Li2PtO2 (space group Immm, orthorhombic) | GGA-PBEsol | volumetric mass density 7.71 g/cm^3
YCo4B (space group P6/mmm, hexagonal) | r²SCAN | volumetric mass density 7.54 g/cm^3 | cohesive energy 5.07 eV/atom
CuCr2S4 (space group Fd-3m, cubic) | r²SCAN | volumetric mass density 4.13 g/cm^3 | energy above the lowest-energy combination of other phases -61 meV atom⁻¹ | cohesive energy 4.13 eV/atom | N(EF) 0.28 per eV per atom
NaCd2InS4 (space group R-3m) | r²SCAN+rVV10 | volumetric mass density 4.48 g/cm^3 | cohesive energy 3.27 eV/atom